{"compound": "Cd3Zn2Se3STe", "space_group": "Cm, no. 8", "method": "HSE06", "unit-cell volume [Å³]": 536.9, "number of atoms in the cell": 20}